We ran VASP (PBEsol with hybrid band edges) on GaSe containing 10^18.1 Cd atoms/cm³, grown at 700 °C and anion richness 1 (0 = anion-poor, 1 = anion-rich) (remark: in holes, at the solubility limit) and found that its log10 of the doping limit per cubic centimeter is 16.30. When SnS containing 10^20.22 Na atoms/cm³, grown at 370 °C and anion richness 1 (0 = anion-poor, 1 = anion-rich) is calculated with our DFT code (r²SCAN) (remark: in holes, at the solubility limit), the log10 of the doping limit per cubic centimeter is 20.25.